Simulation summary

[r2SCAN] Na₂Ho₂B₂TeO₁₀ in P2₁/c, temp. 300 K: phononic part of the thermal conductivity = 3.4 W m-1 K-1, lattice contribution to thermal conductivity in the isotopically pure limit = 3.4 W m-1 K-1, κ_L at 100 nm grain size = 2.4 W m-1 K-1, phonon thermal diffusivity = 1.4 mm²/s, isochoric volumetric heat capacity = 2.44 MJ/(m³ K), mode-heat-capacity-weighted average anharmonic linewidth as a percentage of frequency = 2.4
[r2SCAN+rVV10] In₂Se₅ in I4/m, temp. 300 K: κ_ph ∥ a = 2.2 W m-1 K-1, κ_ph ∥ b = 2.2 W m-1 K-1, c-axis lattice thermal conductivity = 3.0 W m-1 K-1
[r2SCAN] Ag₂InGaS₄ in I4̄, temp. 300 K: phononic part of the thermal conductivity = 0.81 W m-1 K-1, lattice contribution to thermal conductivity in the isotopically pure limit = 0.82 W m-1 K-1, κ_L at 100 nm grain size = 0.65 W m-1 K-1, phonon thermal diffusivity = 0.49 mm²/s, isochoric volumetric heat capacity = 1.65 MJ/(m³ K), mode-heat-capacity-weighted average anharmonic linewidth as a percentage of frequency = 3.5
[r2SCAN] Ca₃WO₆ in R3̄, temp. 300 K: phononic part of the thermal conductivity = 6.5 W m-1 K-1, lattice contribution to thermal conductivity in the isotopically pure limit = 6.6 W m-1 K-1, κ_L at 100 nm grain size = 4.0 W m-1 K-1, phonon thermal diffusivity = 2.8 mm²/s, isochoric volumetric heat capacity = 2.33 MJ/(m³ K), mode-heat-capacity-weighted average anharmonic linewidth as a percentage of frequency = 1.8